Computed values

r2SCAN+U gives Ti2Fe2BaO8 [C2/m] a total spin moment per formula unit of 0.00 μB.